Calculated properties

Formula	Space group	Functional	Result
tetragonal TiTaNiAu	P4mm, no. 99	r2SCAN	unit-cell volume 61.70 Å³; number of formula units Z 1; volume per atom 15.42 Å³
ScTi5N4	C2/m	r2SCAN	volume of the conventional unit cell (20 atoms) 236.4 Å³; volume per atom 11.82 Å³
monoclinic LiNCO	Cm, no. 8	PBE	conventional cell volume 90.35 Å³; number of formula units Z 2
MnP-type palladium monogermanide	-	r²SCAN+rVV10	unit-cell volume 127.6 Å³; number of atoms in the cell 8
tetragonal Hf5MoCo4	P4/mmm, no. 123	PBEsol	unit cell volume 156.3 Å³; number of formula units Z 1; volume per atom 15.63 Å³
orthorhombic CuPdRh2O6	Cmmm, no. 65	r2SCAN	cell volume V (20 atoms) 219.0 Å³; volume per atom 10.95 Å³
monoclinic arsenic triselenide	P21/c, no. 14	r²SCAN+D4	volume of the unit cell 531.8 Å³; number of atoms in the cell 20
monoclinic InGa2Al2As5	Cm, no. 8	PBE	volume of the conventional unit cell 495.8 Å³; number of formula units Z 2; volume per atom 24.79 Å³
hexagonal SrPd9Bi2P3	P63/mmc, no. 194	r2SCAN	unit cell volume (30 atoms) 578.7 Å³
rhombohedral Rb2YbPt6	R-3m, no. 166	r2SCAN	unit cell volume (hexagonal axes) 636.4 Å³; number of formula units Z 3
orthorhombic YTcB2	Pnma, no. 62	r2SCAN	cell volume V 202.2 Å³; number of atoms in the cell 16
trigonal GeSbTe	P3m1, no. 156	r²SCAN+D4	cell volume (Z = 2) 174.7 Å³; volume per atom 29.11 Å³
GaNbCGe	R3m	PBE	unit cell volume (hexagonal axes, 12 atoms) 208.8 Å³; volume per atom 17.40 Å³
tetragonal SrGe4	I4/mmm, no. 139	r2SCAN	volume of the unit cell (Z = 2) 226.3 Å³
trigonal NaLi2YP2	P-3m1, no. 164	HSE06	unit cell volume 104.8 Å³; number of atoms in the cell 6; volume per atom 17.47 Å³
trigonal MoONH	P3m1, no. 156	r²SCAN+rVV10	unit cell volume 37.48 Å³; number of formula units Z 1
Cs2NiAuBr6	I4/mmm	r²SCAN+U+rVV10	unit cell volume 612.2 Å³; number of atoms in the cell 20; volume per atom 30.61 Å³
monoclinic Sn2GeSi	C2/m, no. 12	PET-OMat-S (machine-learned potential)	unit cell volume 456.6 Å³; number of formula units Z 4
cubic sodium tetrathiotantalate	I-43m, no. 217	PET-OMat-S (machine-learned potential)	volume of the conventional unit cell 375.9 Å³; number of formula units Z 2
La4Au3Li	Pmm2	r2SCAN	cell volume V (8 atoms) 224.5 Å³; volume per atom 28.06 Å³
MoP	P-6m2	PBEsol	cell volume (Z = 1) 28.29 Å³
trigonal beryllium sulfide	P-3m1, no. 164	PBEsol+D3(BJ)	conventional cell volume 58.57 Å³; number of formula units Z 2
BeZnGe2N4	Ama2	HSE06	volume of the unit cell (Z = 4) 329.1 Å³
tetragonal Mg2Zr2CuAgAu2	P-4m2, no. 115	r2SCAN	unit cell volume (8 atoms) 144.8 Å³